Task: estimate the r2SCAN result for CuMn4AlSe8 (space group F-43m).
Answer: highest mode slope 7.4 cm-1/GPa, highest mode Gruneisen parameter 1.64, least Gruneisen parameter of modes from 50 cm-1 -0.6 and bulk modulus 71 GPa

Q: What does r2SCAN give for La3Au2Ge2 (space group C2/m)?
A: The absorption of a small sphere in water (400 to 700 nm) is 18 μm²/μm³ and the absorption of a small sphere in water (700 to 1350 nm) is 6.8 μm²/μm³.

Task: estimate the r2SCAN result for Na3Nd(BO3)2 (space group P21/c).
Answer: electron mass (at 7° from the normal to the ab plane) 0.53 m_e, electron mass (at 7° from a) 0.56 m_e and electron mass (along b) 0.59 m_e

Task: estimate the r2SCAN result for As in place of Si at the interface of TiSi(001) on Si(111) (1.95×10¹⁴ per cm²) (remark: an idealized interface; this method failed its lab check).
Answer: shift of the electron barrier (doped less clean) -0.10 eV

Task: estimate the r2SCAN result for Ba3Mo2O6N2 (space group R-3m).
Answer: mean Bader basin volume (Ba) 23.6 Å³, mean Bader basin volume (Mo) 11.3 Å³, mean Bader basin volume (O) 15.0 Å³ and mean Bader basin volume (N) 19.1 Å³

Q: What does HSE06 give for double perovskite LiLa2NbO6?
A: The computed band gap is 5.08 eV.

Task: estimate the r2SCAN result for CuAl5S8 (space group F-43m).
Answer: energy above hull 0.0 meV/atom, cohesive energy 4.43 eV/atom and density 3.06 g/cm³
Measurements on Cu0.5Al2.5S4 (alloy, spinel, Fd-3m) find a density of 3.06 g/cm³ (X-ray density).

Q: What does mBEEF give for Al (space group P-62m)?
A: The computed band gap is 0.00 eV.
Experimentally, Al (phase not stated) has a band gap of 0 eV (a metal, no gap).

Task: estimate the r2SCAN+rVV10 shifted to the HSE06 gap result for C12H8Eu2N4O14 (space group C2/c).
Answer: refractive index at 589 nm (along a) 1.64, refractive index at 589 nm (along b) 1.78 and refractive index at 589 nm (perpendicular to the ab plane) 1.88

Task: estimate the a dielectric-dependent hybrid+SOC result for KTaO3/SrTi0.25Ge0.75O3 on SrTiO3(001) (remark: this method failed a lab check: barrier for electrons).
Answer: electron barrier from the first layer into the second 0.681 eV

Q: What does PBEsol+DMFT give for Sn2TiS3Te3 (space group P3m1)?
A: The largest lasting moment of a d shell in the paramagnet is 0.116 μB, the largest instantaneous moment of a d shell is 1.481 μB and the mass enhancement of the quasiparticles is 1.046.

Q: What does PBEsol+D3(BJ) give for Mg2Al2Se5 (space group P-3m1)?
A: The volume is 22.0 Å³ per atom.

Q: What does r2SCAN give for BaBeNpS4 (space group P21/m)?
A: The field gradient Vzz (Ba) is -6.84 ×10²¹ V/m², the field gradient's asymmetry (Ba) is 0.87, the quadrupole coupling size (Ba) is 39.0 MHz, the highest NQR line (Ba) is 21.8 MHz, the field gradient Vzz (Be) is -0.025 ×10²¹ V/m² and the field gradient's asymmetry (Be) is 0.59.

Q: What does HISS give for Pt8Ga (1 1 0) (space group I4/mmm) (thickness t = 11.7 Å)?
A: The density of states within about 0.2 eV of the Fermi level is 0.655 states/eV per atom.

Q: What does r2SCAN+rVV10 give for Sr2PbBiP (space group P21/m)?
A: The energy above hull is 42 meV/atom, the cohesive energy is 3.49 eV/atom, the density is 5.85 g/cm³ and the formation energy with spin-orbit coupling is -0.859 eV/atom.

Task: estimate the r2SCAN result for Ac2O2(CO3) (space group Cmcm).
Answer: electron density of states mass 0.53 m_e, effective density of conduction states at 300 K 9.7e+18 per cm³, distance to the next conduction band 0.25 eV, hole mass 1.8 m_e, hole density of states mass 3.2 m_e and effective density of valence states at 300 K 1.5e+20 per cm³